Computed values

- Na2Ir(OH)6 in P-1: r²SCAN+rVV10 ρ 4.37 g/cc, E_hull (compound itself excluded from the hull) 11 meV/atom, cohesive energy Ec 3.96 eV/atom